Calculated properties

When Al7Au2Mg3 in R-3m is calculated with r2SCAN meta-GGA, the colour CIELAB (L*) is 91, the colour CIELAB (a*) is -1, the colour CIELAB (b*) is -1 and the colour CIELAB (C*) is 1. We ran r2SCAN meta-GGA on Sr2Au6In in P-3m1 and found that its colour CIELAB (L*) is 86, its colour CIELAB (a*) is -3, its colour CIELAB (b*) is 6 and its colour CIELAB (C*) is 7. We ran r2SCAN meta-GGA on AlCuSc2 in P4/mmm and found that its colour CIELAB (L*) is 78, its colour CIELAB (a*) is 1, its colour CIELAB (b*) is 3 and its colour CIELAB (C*) is 3. When SSc3 in Cmcm is calculated with r2SCAN meta-GGA, the colour CIELAB (L*) is 73, the colour CIELAB (a*) is 2, the colour CIELAB (b*) is 2 and the colour CIELAB (C*) is 3. When PtSn4 in P4/nbm is calculated with r2SCAN meta-GGA, the colour CIELAB (L*) is 87, the colour CIELAB (a*) is 0.00, the colour CIELAB (b*) is 2 and the colour CIELAB (C*) is 2. When H2NaPd in P4/mmm is calculated with r2SCAN meta-GGA, the colour CIELAB (L*) is 81, the colour CIELAB (a*) is -16, the colour CIELAB (b*) is 19 and the colour CIELAB (C*) is 25. When La5PdZn4 in P4/mmm is calculated with r2SCAN meta-GGA, the colour CIELAB (L*) is 81, the colour CIELAB (a*) is -4, the colour CIELAB (b*) is 0.00 and the colour CIELAB (C*) is 4. We ran r2SCAN meta-GGA on Au3BiCa2 in P6/mmm and found that its colour CIELAB (L*) is 68, its colour CIELAB (a*) is 8, its colour CIELAB (b*) is -2 and its colour CIELAB (C*) is 8.